{"formula": "ordered RbO3I0.5Br0.5", "sg": "R3m", "xc": "GGA-PBEsol", "effective mass of electrons [m₀]": 0.60}
{"formula": "PdAsS", "sg": "P213", "xc": "GGA-PBEsol", "formation enthalpy [eV/atom]": -0.42}
{"formula": "AgCuAl", "sg": "P3m1", "xc": "GGA-PBEsol", "remark": "without LO-TO splitting", "highest Γ-point phonon frequency [cm^-1]": 295}
{"formula": "rutile ZnF2", "sg": "P42/mnm", "case": "biaxially strained by +3% in the (001) plane", "xc": "PBEsol+D3", "strain energy E_s [meV per atom]": 8.106, "average in-plane normal stress (+ tensile, − compressive) [GPa]": 4.238}
{"formula": "ScGaN2", "sg": "P3m1", "case": "+2% biaxial strain in the (0001) plane, other dimensions held", "xc": "GGA-PBE", "computed minimum vertical band gap [eV]": 1.912}
{"formula": "Li2NiFe3F12", "sg": "P321", "xc": "r²SCAN+U", "atomic volume [Å³ per atom]": 11.0}
{"formula": "CaAgIn10", "sg": "P6/mmm", "xc": "GGA-PBE", "DOS within ~0.4 eV of E_F [states/eV per atom]": 0.478}
{"formula": "Mg3BiSb", "sg": "P3m1", "xc": "r²SCAN+rVV10", "D_calc [g/cm³]": 5.02, "energy above the convex hull of competing phases [meV per atom]": 2, "cohesive energy per atom [eV/atom]": 2.55}
{"formula": "NaOH", "sg": "P21/m", "xc": "r²SCAN+rVV10", "D_calc [g/cm³]": 2.28, "cohesive energy per atom [eV/atom]": 3.57, "observed": "NaOH (Cmcm): density 2.03 g/cm³, cohesive energy 999.75 kJ/mol (enthalpy of atomisation at 298.15 K)"}
{"formula": "defect chalcopyrite HgGa2Te4", "xc": "r²SCAN with spin-orbit coupling", "r2SCAN valence-band split-off energy [eV]": 0.836, "VB-edge spin splitting Δ_v from r2SCAN [meV]": 0.000, "Rashba spin-orbit coupling strength at the top of the valence band in r2SCAN [eV Å]": 0.04, "r²SCAN spin-splitting energy ΔE at the CBM [meV]": 1, "r²SCAN conduction-band-edge Rashba constant [eV Å]": 0.17}
{"formula": "LiIrAl2", "sg": "Fm-3m", "xc": "GGA-PBE", "D_calc [g/cm³]": 7.63, "energy above the convex hull of competing phases [meV per atom]": -123, "cohesive energy per atom [eV/atom]": 4.68, "density of states at the Fermi energy [per eV per atom]": 0.39}
{"formula": "CeFe2B6", "sg": "Immm", "xc": "r²SCAN", "net magnetization [Bohr magnetons per atom]": 0.37}